[DFT (r2SCAN)] Bi₂Cu₂O₂TeSe (P4mm): volume of the unit cell = 147.5 Å³, number of formula units Z = 1